Simulation summary

1. orthorhombic AuZn2 in Cmcm: r2SCAN field gradient Vzz (Zn) 2.11 ×10²¹ V/m², field gradient's asymmetry (Zn) 0.53, quadrupole coupling size (Zn) 6.23 MHz, highest NQR line (Zn) 1.78 MHz